{"compound": "Sr3Ca4Zn", "space_group": "P4/mmm, No. 123", "method": "PET-MAD-S 1.6 (machine-learned potential)", "unit cell volume (Z = 1) [Å³]": 338.3, "volume per atom [Å³]": 42.29}
{"compound": "AgMg2InS4", "space_group": "Pmn21, No. 31", "method": "HSE06", "unit cell volume (16 atoms) [Å³]": 380.0}
{"compound": "CuAgCdSiS2Te2", "space_group": "C2, No. 5", "method": "HISS", "unit cell volume (Z = 2) [Å³]": 398.7, "volume per atom [Å³]": 24.92}
{"compound": "CoFe(OH)4", "space_group": "C2/m", "method": "r²SCAN+rVV10", "unit cell volume [Å³]": 158.8, "number of formula units Z": 2}
{"compound": "LiSbS2", "space_group": "R-3m", "method": "r2SCAN", "unit cell volume (hexagonal axes) [Å³]": 245.3, "number of atoms in the cell": 12, "volume per atom [Å³]": 20.44}
{"compound": "CaMgS2", "space_group": "P4/mmm, No. 123", "method": "r2SCAN", "unit cell volume [Å³]": 82.34, "number of formula units Z": 1}
{"compound": "V2TaNbO8", "space_group": "C222, No. 21", "method": "PBE", "unit cell volume [Å³]": 298.5, "number of formula units Z": 2, "volume per atom [Å³]": 12.44}
{"compound": "ZrPtZn", "space_group": "P-62m", "method": "LDA", "unit cell volume [Å³]": 148.9, "number of formula units Z": 3, "volume per atom [Å³]": 16.54}